DFT results

* MnCr2VO8 [Cmmm]: r²SCAN Curie temperature 257 K, mean-field transition temperature TMF 388 K
* CoHC₅O₄ [C2/m, #12]: r²SCAN Curie temperature 15 K, mean-field transition temperature TMF 33 K, Curie–Weiss θ 33 K, magnon energy bandwidth 8.7 meV
* C₉H₆Cu₃O₉ [P2₁/m, #11]: r²SCAN+rVV10 Curie temperature 12 K, mean-field transition temperature TMF 47 K, Curie–Weiss θ 47 K, magnon energy bandwidth 47 meV
* V₅Cr₄Fe [P4/mmm, #123]: r²SCAN Curie temperature 1430 K, mean-field transition temperature TMF 2160 K, Curie–Weiss θ -3770 K, magnon energy bandwidth 795 meV
* InCrSbO₆ [P4₂nm, #102]: r²SCAN+U Curie temperature 20 K, mean-field transition temperature TMF 26 K, Curie–Weiss θ 26 K, magnon energy bandwidth 14 meV, spin-wave exchange stiffness D 26 meV Å², exchange stiffness coefficient 0.21 pJ/m
* Ti5NbGa3 [P63/mcm]: r²SCAN Curie temperature 339 K, mean-field transition temperature TMF 441 K, Curie–Weiss θ 441 K, magnon energy bandwidth 248 meV
* Cr₃Fe₂Si₂ [R3m, #160]: r²SCAN Curie temperature 992 K, mean-field transition temperature TMF 1720 K, Curie–Weiss θ -2010 K, magnon energy bandwidth 880 meV